Calculated properties

| Formula | Symmetry | Method | Distance to the convex hull [meV atom⁻¹] | Cohesive energy of the solid [eV/atom] | DOS at the Fermi level [per eV per atom] | Bare Sommerfeld coefficient [mJ/(mol K²)] | Calculated density [g/cc] | Formation energy with SOC [eV/atom] |
|---|---|---|---|---|---|---|---|---|
| NiRhPt | Cm | r2SCAN | 38 | 5.31 | 1.14 | 8.04 | 14.68 | -0.050 |